HSE gives BaSrRu4P4 [Cmmm] a volume of the unit cell (20 atoms) of 379.3 Å³.
MACE-MPA-0 (machine-learned potential) gives MgZn₂Se₂Te [Cm, monoclinic] a volume of the unit cell of 321.6 Å³ and a number of formula units Z of 2.
DFT-LDA gives rock-salt NaF [Fm-3m] a volume of the unit cell (8 atoms) of 92.02 Å³.
TM predicts that Sc₆Zn₂HgAl₃ [Cmmm, orthorhombic] (remark: doubtful: the cell isn't fully relaxed) has a volume of the unit cell of 458.5 Å³, a number of atoms in the cell of 24 and a volume per atom of 19.10 Å³.
GGA-PBEsol predicts that ZrVN [P4/nmm] has a volume of the unit cell (6 atoms) of 74.93 Å³.
BKS (force field) gives pyrite-type SiO₂ a volume of the unit cell of 85.53 Å³ and a number of atoms in the cell of 12.
r2SCAN+U predicts that FeRh₂IrO₈ [Cmmm, orthorhombic] has a volume of the unit cell (Z = 2) of 251.0 Å³ and a volume per atom of 10.46 Å³.
SCAN+rVV10 gives Ga₂SeS [C2/m, monoclinic] a volume of the unit cell (16 atoms) of 372.8 Å³.
PW91 gives Heusler VMn₂Al (remark: doubtful) a volume of the unit cell of 197.1 Å³ and a number of formula units Z of 4.
GGA-PBEsol gives Nb₃NiSi₃ [Immm, orthorhombic] a volume of the unit cell of 413.0 Å³, a number of formula units Z of 4 and a volume per atom of 14.75 Å³.
r²SCAN gives Ba2SmInSe5 [Cmc21] a volume of the unit cell (Z = 4) of 1112 Å³.
r2SCAN+rVV10 gives C₉H₁₀AsNO₄ [P1̄, triclinic] a volume of the unit cell of 482.5 Å³, a number of atoms in the cell of 50 and a volume per atom of 9.650 Å³.